DFT results

1. tetragonal MgRuAs (space group P4/nmm): HSE06 unit cell volume (Z = 2) 100.9 Å³, volume per atom 16.82 Å³